Calculated properties

Compound, Space group, Case, Method, Theoretical VBM–CBM gap [eV]
monoclinic In4(P2S6)3, P2_1/c, after r2SCAN+rVV10 structural relaxation, CAM-B3LYP, 5.2
monoclinic C8H8BrNO2, P2_1, under 2 GPa, HSE06+D3(BJ), 3.3